Computed values

| crystal | symmetry | functional | remark | formation energy [eV per atom] | expt. |
|---|---|---|---|---|---|
| CuS2 | Pa-3 | revTPSS | doubtful: it includes the strain energy of another functional's geometry | -0.07 | - |
| YScGa2N4 | P4mm | DFT (PBEsol) | - | -1.00 | - |
| Na2SO4 | I-42m | r2SCAN meta-GGA | - | -1.93 | Na2SO4 (II): formation enthalpy -330.9 kcal/mol (298 K) |
| Li8GeO6 | P63cm | r2SCAN meta-GGA | - | -2.08 | - |
| La7Pt4As6 | R-3m | r2SCAN meta-GGA | - | -1.57 | - |
| BaPbF4 | P4/mmm | r²SCAN+rVV10 | - | -3.39 | - |
| LiBaCl3 | Ama2 | r2SCAN meta-GGA | - | -2.56 | - |
| Mg3TeS2 | Pnma | r2SCAN meta-GGA | - | -1.42 | - |
| PtICl | Pc | r²SCAN+D4 | - | -0.34 | - |
| defect chalcopyrite HgGa2S4 | - | r²SCAN+rVV10 | - | -0.68 | - |
| Rb6HgS4 | P63mc | r²SCAN+rVV10 | - | -1.16 | - |
| AgTaI6 | C2/c | r²SCAN+rVV10 | - | -0.41 | - |